TiVSi2 in Pmmm by DFT-LDA => unit cell volume 52.27 Å³, number of atoms in the cell 4
nickel oxide in P3m1 by r2SCAN meta-GGA => unit-cell volume 110.3 Å³, number of atoms in the cell 10, volume per atom 11.03 Å³
TiNbO4 in Cmmm by DFT (PBE) => volume of the conventional unit cell 136.2 Å³, number of formula units Z 2
Ta2TiCrO8 in Imm2 by DFT (PBE) => cell volume 272.1 Å³, number of formula units Z 2, volume per atom 11.34 Å³
Sc2CF2 in R-3m by HSE06+D3 => volume of the unit cell (hexagonal axes, Z = 3) 199.1 Å³
Be2Zn2HgS5 in Cmc21 by r²SCAN+rVV10 => cell volume V 725.6 Å³, number of atoms in the cell 40
wurtzite silicon carbide by DFT (PBE) => unit cell volume 41.75 Å³, number of atoms in the cell 4
Al2ScInO6 in Cm by DFT (PBEsol) => cell volume 215.3 Å³, number of formula units Z 2
TiMg3ScSb4 in R3m by r²SCAN+rVV10 => unit-cell volume (hexagonal axes, Z = 3) 671.5 Å³
orthorhombic strontium cerate by DFT (PBEsol) => conventional cell volume 312.6 Å³, number of atoms in the cell 20
CsCl-type IrY by DFT-LDA => unit cell volume 37.71 Å³, number of atoms in the cell 2
TiZr3Se8 in Cmmm by DFT (PBEsol) => cell volume V 598.4 Å³, number of formula units Z 2, volume per atom 24.93 Å³